First-principles data

ScZr<sub>4</sub>In<sub>5</sub> in P4/mmm, tetragonal; DFT-PBEsol; lowest Γ-point phonon frequency excluding acoustic modes (imaginary reported as negative): 45.78 1/cm